DFT results

Meep, on r2SCAN+U with the gap of HSE06 predicts that Cu2O4Pu (space group #88) has an extinction ratio of the wire grid at 193 nm of 23.7 dB and a transmission of the wire grid at 193 nm of 34 %.
Meep, on r2SCAN predicts that NdSSbTh (space group #160) (gap: HSE06, wavelength: 193, period: 100, width: 30, height: 150) has an extinction ratio of the wire grid at 193 nm of 25.2 dB and a transmission of the wire grid at 193 nm of 29 %.
Meep, on r2SCAN with the gap of HSE06 predicts that Sr2LaAl2NbO9 (space group P-3m1) has an extinction ratio of the wire grid at 193 nm of 47.6 dB and a transmission of the wire grid at 193 nm of 28 %.
Meep, on r2SCAN gives Fe3HNi (space group #221) an extinction ratio of the wire grid at 193 nm of 10.9 dB and a transmission of the wire grid at 193 nm of 23 %.
Meep, on r2SCAN+U with the gap of HSE06 gives Hf2Li3O10V3 (space group #2) (gap: HSE06, wavelength: 193, period: 100, width: 30, height: 150) an extinction ratio of the wire grid at 193 nm of 9.2 dB and a transmission of the wire grid at 193 nm of 57 %.
Meep, on r2SCAN with the gap of HSE06 predicts that Dy6O12Sb (space group #148) has an extinction ratio of the wire grid at 193 nm of 5.3 dB and a transmission of the wire grid at 193 nm of 70 %.
Meep, on r2SCAN with the gap of HSE06 predicts that BaN2Zr (space group #129) (gap: HSE06, wavelength: 193, period: 100, width: 30, height: 150) has an extinction ratio of the wire grid at 193 nm of 35.8 dB and a transmission of the wire grid at 193 nm of 25 %.
Meep, on r2SCAN+rVV10 gives GdNiSi3 (space group #65) an extinction ratio of the wire grid at 193 nm of 20.9 dB and a transmission of the wire grid at 193 nm of 33 %.